According to hybrid DFT (HSE06), P_Si at the NiSi(001)/Si(001) interface (1.12×10¹⁴ per cm²) (remark: an idealized interface; the same calculation in r2SCAN failed its lab check) has an electron injection barrier at the contact of 0.73 eV and a p-type SBH of 0.42 eV.
According to r²SCAN+rVV10 with HSE06 band edges, P6/mmm ThNi2(10-11) on R-3c Ga2O3(01-12) (remark: this method failed a lab check: a barrier's change between two metals on one substrate) has an electron barrier height of 0.35 eV and a hole barrier height of 4.28 eV.
At the r²SCAN+rVV10 with HSE06 band edges level, the corundum-structured Al₂O₃(011̄2)/NiAl(110) interface shows an electron barrier height of 3.94 eV.
At the r²SCAN+rVV10 with HSE06 band edges level, the Ag(111)/BaMg₂As₂(101̄1) interface, coincidence cell 3 (remark: this method failed a lab check: a barrier's change between two metals on one substrate) shows an electron barrier height of 0.554 eV and a hole barrier height of 1.02 eV.
At the r²SCAN with HSE06 band edges level, the LaH₂/ZnO(0001̄) contact (remark: this method failed its lab check) shows an electron barrier height of -0.48 eV and a hole barrier height of 2.98 eV.
According to r²SCAN+rVV10 with HSE06 band edges, monolayer GaS on Nb2CS2 (remark: this method failed a lab check: a barrier's change between two contacts, against spectra) has an electron barrier height of 1.97 eV and a hole barrier height of 1.31 eV.
At the r²SCAN+rVV10 with HSE06 band edges level, the HoHg(110)/cubic ZnS(110) interface (remark: this method failed a lab check: a barrier's change between two metals on one substrate; 4f levels left out) shows an electron barrier height of 0.95 eV and a hole barrier height of 2.45 eV.
According to r²SCAN with HSE06 band edges, the WSi₂/Si(110) contact, with interfacial Te (remark: this method failed its lab check) has an electron barrier height of 0.20 eV and a hole barrier height of 0.92 eV.
At the r²SCAN with HSE06 band edges level, Nb3Pt on diamond(111) (remark: this method failed its lab check) shows an electron barrier height of 3.95 eV and a hole barrier height of 1.35 eV.
At the r²SCAN+rVV10 with HSE06 band edges level, the Cu(111)/CaBr₂(010) interface (remark: this method failed a lab check: a barrier's change between two metals on one substrate) shows an electron barrier height of 2.77 eV and a hole barrier height of 3.12 eV.
At the r²SCAN+rVV10 with HSE06 band edges level, the As(0001)/SnSe monolayer contact (remark: this method failed a lab check: a barrier's change between two contacts, against spectra) shows an electron barrier height of 1.11 eV and a hole barrier height of 0.431 eV.
At the r²SCAN with HSE06 band edges level, the PtSi/InAlP₂(001) contact (remark: this method failed a lab check: a barrier's change between two contacts on one III–V crystal; this method failed a lab check: a barrier's change between two nitrides or other such compounds on Si or Ge) shows an electron barrier height of 1.28 eV and a hole barrier height of 0.95 eV.
At the r²SCAN+rVV10 with HSE06 band edges level, P4/mmm TiAl(101) on P2/c ScNbO4(010) (remark: this method failed a lab check: a barrier's change between two metals on one substrate) shows an electron barrier height of 0.937 eV and a hole barrier height of 4.20 eV.
According to r²SCAN with hybrid band edges, 4H-SiC with an Al₀.₇Si₀.₃O₁.₂N₀.₃ overlayer (remark: a learned potential made the glass; this method failed a lab check: barrier for electrons) has a conduction band offset (CBO, the insulator minus the semiconductor) of 1.086 eV.
According to r²SCAN with HSE06 band edges, the La₂Sn₅/SiGe(110) contact (remark: this method failed its lab check) has an electron barrier height of 0.83 eV and a hole barrier height of 0.21 eV.
According to r²SCAN+rVV10 with HSE06 band edges, the Ta₂B(001)/NiO(100) interface (remark: this method failed a lab check: a barrier's change between two metals on one substrate) has an electron barrier height of 1.96 eV and a hole barrier height of 2.66 eV.
According to r²SCAN with HSE06 band edges, the WSi₂/Si(001) contact, with interfacial S (remark: this method failed its lab check) has an electron barrier height of 0.53 eV and a hole barrier height of 0.59 eV.
At the r²SCAN with HSE06 band edges level, YSe on AlN(10-10) (remark: this method failed its lab check) shows an electron barrier height of 1.70 eV and a hole barrier height of 3.91 eV.
At the r²SCAN+rVV10 with HSE06 band edges level, the corundum-structured In₂O₃(112̄0)/CuPd(110) interface shows an electron barrier height of -0.13 eV.
At the r²SCAN+rVV10 with HSE06 band edges level, the hexagonal La(0001)/CaF₂(111) interface (remark: this method failed a lab check: a barrier's change between two metals on one substrate) shows an electron barrier height of 1.76 eV and a hole barrier height of 7.73 eV.
According to r²SCAN with HSE06 band edges, the Hf₂Si/Si(001) contact, with interfacial Au (remark: this method failed its lab check) has an electron barrier height of 0.41 eV and a hole barrier height of 0.71 eV.
At the r²SCAN with HSE06 band edges level, Er3Si5 on BeTe(110) (remark: this method failed a lab check: a barrier's change between two contacts on one III–V crystal; this method failed a lab check: a barrier's change between two nitrides or other such compounds on Si or Ge; 4f levels left out) shows an electron barrier height of 1.74 eV and a hole barrier height of 0.67 eV.
According to r²SCAN+rVV10 with HSE06 band edges, the CdF₂(110)/Ru(0001) interface has an electron barrier height of 0.75 eV.
At the r²SCAN+rVV10 with HSE06 band edges level, the Cu(100)/ZrS₂ monolayer contact (remark: this method failed a lab check: a barrier's change between two contacts, against spectra) shows an electron barrier height of 0.355 eV and a hole barrier height of 1.63 eV.
According to r²SCAN+rVV10 with HSE06 band edges, the Nb₂O₅(111)/Au(111) interface has an electron barrier height of 0.93 eV.
At the r²SCAN with HSE06 band edges level, the VGe₂/6H-SiC(0001̄) contact (remark: this method failed its lab check) shows an electron barrier height of 1.69 eV and a hole barrier height of 1.22 eV.
At the r²SCAN with HSE06 band edges level, the VRh/GaN(0001) contact (remark: this method failed its lab check) shows an electron barrier height of 0.94 eV and a hole barrier height of 2.21 eV.
According to r²SCAN+rVV10 with HSE06 band edges, the TiN(100)/MgSiAs₂(101) interface, coincidence cell 2 (remark: this method failed a lab check: a barrier's change between two metals on one substrate) has an electron barrier height of 0.913 eV and a hole barrier height of 0.843 eV.
At the r²SCAN+rVV10 with HSE06 band edges level, the ScAl₃(110)/cubic La₂O₃(110) interface (remark: this method failed a lab check: a barrier's change between two metals on one substrate) shows an electron barrier height of 0.82 eV and a hole barrier height of 4.09 eV.
According to r²SCAN+rVV10 with HSE06 band edges, the TiGa₃(001)/Sr₃Sn₂O₇(100) interface (remark: this method failed a lab check: a barrier's change between two metals on one substrate) has an electron barrier height of 0.87 eV and a hole barrier height of 3.26 eV.
At the r²SCAN+rVV10 with HSE06 band edges level, the ZrIr₃(100)/YN(100) interface (remark: this method failed a lab check: a barrier's change between two metals on one substrate) shows an electron barrier height of 0.318 eV and a hole barrier height of 0.747 eV.
According to r²SCAN+rVV10 with HSE06 band edges, P4/mmm MnIr(101) on Pnma Ca2Sn(100), fit 2 (remark: this method failed a lab check: a barrier's change between two metals on one substrate) has an electron barrier height of 0.265 eV and a hole barrier height of 0.115 eV.